Calculated properties

Compound & Functional & Remark & Electronic contribution to the dielectric constant & Static dielectric constant (electronic + ionic) \\
\hline
amorphous Si67La19Al14 oxynitride with 60% N & r2SCAN+rVV10 & a learned potential made the glass & 3.88 & 12.4 \\